First-principles data

When TaIr (Cmmm) is calculated with MACE-MPA-0 (machine-learned potential), the unit cell volume (Z = 4) is 130.0 Å³.
We ran HSEsol on Ti3Os (Immm) and found that its cell volume (Z = 2) is 122.7 Å³ and its volume per atom is 15.33 Å³.